formula, space group, case, theory, result
Mg4AuCu, I422, "neutral Au vacancy, 48-atom cell", SOGGA, electronic density of states near the Fermi level (within about 0.4 eV) 0.374 states/eV per atom
Ir6Zn5Ge, Cmmm, "neutral Zn vacancy (site 2 of 3), 36-atom cell", PBEsol, electronic density of states near the Fermi level (within about 0.4 eV) 0.664 states/eV per atom
PuB₂C, R3̄m, "neutral V_Pu (15-fold site), cell size N_atoms = 24", BEEF-vdW, electronic density of states near the Fermi level (within about 0.4 eV) 1.118 states/eV per atom; near-E_F spin polarization 75.88 %; net μ_spin per cell 22.52 μB; largest single-site spin moment (m_max) 4.769 μB
Sc₃Sb₂Te, P3̄m1, -, PBEsol, electronic density of states near the Fermi level (within about 0.4 eV) 0.413 states/eV per atom
Y6RuO12, R-3, "neutral O vacancy (next to 1 Ru), 38-atom cell", r2SCAN, electronic density of states near the Fermi level (within about 0.4 eV) 0.003 states/eV per atom; net μ_spin per cell 6 μB; largest single-site spin moment (m_max) 1.854 μB
PtPdTe₄, C2/m, -, BEEF-vdW, electronic density of states near the Fermi level (within about 0.4 eV) 0.449 states/eV per atom
TiCr₂, Fd3̄m, "Ca_Cr, 1-in-16 replacement", BEEF-vdW, electronic density of states near the Fermi level (within about 0.4 eV) 1.017 states/eV per atom
BaIn, I4/mmm, -, HSE06, electronic density of states near the Fermi level (within about 0.4 eV) 0.613 states/eV per atom; ΔE relative to P1̄ 5.82 meV/atom